First-principles data

Crystal & Symmetry & Case & Functional & Result \\
\hline
IrP2 & P21/c & (100) slab & band alignment in G0W0 (on r2SCAN's bands) & IP (G0W0, most stable surface) 5.97 eV; depth of the G0W0 quasiparticle conduction band edge below the vacuum level 4.76 eV \\
Y3GaO6 & Cmc21 & (110) slab & band alignment in G0W0 (on r2SCAN's bands) & IP (G0W0, most stable surface) 6.89 eV; EA (G0W0, most stable surface) 0.86 eV \\